First-principles data

SCAN+rVV10 run on AlGa2As2Sb5 in R3m, #160 finished: volume of the unit cell (hexagonal axes, Z = 3) = 887.2 Å³
r2SCAN meta-GGA run on Ga6Ca5Sr in Cmmm, #65 finished: volume of the unit cell (24 atoms) = 602.2 Å³, volume per atom = 25.09 Å³
SevenNet-0 (machine-learned potential) run on In4ZnP4Se in R3m, #160 finished: volume of the unit cell (hexagonal axes, 30 atoms) = 780.6 Å³
r2SCAN meta-GGA run on NaYbGeO4 in Pnma finished: volume of the unit cell (28 atoms) = 375.5 Å³
r2SCAN meta-GGA run on ZnZr2 in C2/m, #12 finished: volume of the unit cell = 122.4 Å³, number of atoms in the cell = 6
HSE06 hybrid DFT run on AlAu5 in P4/mmm, #123 (remark: doubtful: it relaxed to a cell whose proportions differ from the given one's by over 8%) finished: volume of the unit cell = 102.4 Å³, number of atoms in the cell = 6, volume per atom = 17.06 Å³
HSE06 hybrid DFT run on Ge2Si in I4/mcm, #140 finished: volume of the unit cell = 212.2 Å³, number of formula units Z = 4
r2SCAN meta-GGA run on Ge3N4 (germanium nitride) in P-3m1, #164 finished: volume of the unit cell (7 atoms) = 78.61 Å³, volume per atom = 11.23 Å³
mBEEF run on CdCu4Ca in F-43m, #216 finished: volume of the unit cell = 376.0 Å³, number of atoms in the cell = 24
r2SCAN meta-GGA run on IrHfSi in P-62m, #189 finished: volume of the unit cell = 140.7 Å³, number of atoms in the cell = 9
PET-MAD-S 1.6 (machine-learned potential) run on Mg2SiTe4 in I-42m, #121 finished: volume of the unit cell (14 atoms) = 485.3 Å³
r2SCAN meta-GGA run on Sn2Co3Zr2 in R3m, #160 finished: volume of the unit cell (hexagonal axes) = 355.1 Å³, number of atoms in the cell = 21, volume per atom = 16.91 Å³
r2SCAN meta-GGA run on Fe5CuS8 in C2, #5 finished: volume of the unit cell (Z = 2) = 563.4 Å³, volume per atom = 20.12 Å³
SCAN run on PbMg4SiO8 in F-43m, #216 finished: volume of the unit cell (56 atoms) = 595.4 Å³, volume per atom = 10.63 Å³
r2SCAN meta-GGA run on Ni5Li3Ge2 in R-3m, #166 finished: volume of the unit cell (hexagonal axes, Z = 3) = 331.2 Å³
r2SCAN meta-GGA run on NbBiPb2O6 in P4/mmm, #123 finished: volume of the unit cell = 151.9 Å³, number of formula units Z = 1